## monoclinic FeNb2O6 (ferrous niobate) (space group No. 12)
DFT-PBEsol results
remark: other calculations of this phase find no net moment
total spin moment: 4.00 μB/formula unit

## rhombohedral CuSbI (space group No. 166)
r2SCAN+rVV10 results
total spin moment: 0.00 μB/formula unit

## rhombohedral V2GaN (space group No. 166)
DFT (r2SCAN) results
total spin moment: 0.00 μB/formula unit

## monoclinic Co5Ga (space group No. 12)
DFT (r2SCAN) results
total spin moment: 8.5 μB/formula unit

## orthorhombic Co4CuRhAl2 (space group No. 65)
DFT (LDA) results
remark: another spin order may be lower
total spin moment: 1.86 μB/formula unit

## orthorhombic CoThCl6 (space group No. 52)
r2SCAN+U+rVV10 results
total spin moment: 0.00 μB/formula unit

## trigonal SrBi2O6 (space group No. 162)
HSEsol results
total spin moment: 0.00 μB/formula unit

## orthorhombic NbVN3 (space group No. 63)
DFT (r2SCAN) results
remark: the magnetic order is undecided
total spin moment: 0.00 μB/formula unit

## monoclinic KVO2(TeO4)·H2O (space group No. 14)
hybrid DFT (HSE06) results
total spin moment: 0.00 μB/formula unit

## trigonal RbKWO4 (space group No. 156)
DFT (r2SCAN) results
total spin moment: 0.00 μB/formula unit

## orthorhombic Sc6Ni2Cd (space group No. 71)
DFT (r2SCAN) results
total spin moment: 0.00 μB/formula unit

## Tl2ZnGeTe4 (space group I-42m)
r2SCAN+rVV10 results
total spin moment: 0.00 μB/formula unit